Simulation summary

Crystal; Symmetry; System; Functional; Tensile surface stress averaged over directions [N/m]
α-ZrPt(021) surface; -; outermost layer Pt, subsurface Zr; r²SCAN; 0.7
TaV4B6(131) surface; Cmmm, no. 65; outermost layer B, subsurface VB2; r²SCAN; 3.7
Cd3BeS4(001) surface; I-42m, no. 121; outermost layer a half layer of Cd, subsurface 2 S; r²SCAN; -0.1